Computed values

Q: What does r2SCAN+rVV10 with HSE06 band edges give for Fm-3m BaO(100) on R-3m NaLuS2(10-14)?
A: The VBO (BaO − NaLuS2) is -1.46 eV and the CBO (BaO − NaLuS2) is -1.49 eV.